DFT results

When monoclinic Ga7Ge2 (space group P2/m, No. 10) is calculated with DFT (r2SCAN), the unit cell volume is 1463 Å³ and the number of atoms in the cell is 72.
When monoclinic IrTeS2 (space group C2/m, No. 12) is calculated with DFT (r2SCAN), the volume of the unit cell (Z = 2) is 172.0 Å³ and the volume per atom is 21.50 Å³.
We ran DFT (r2SCAN) on orthorhombic Cs2Au2Sn (space group Fdd2, No. 43) and found that its unit cell volume (40 atoms) is 1500 Å³.
When monoclinic La2GaGe3 (space group C2, No. 5) is calculated with hybrid DFT (HSE06), the unit cell volume is 283.7 Å³ and the number of atoms in the cell is 12.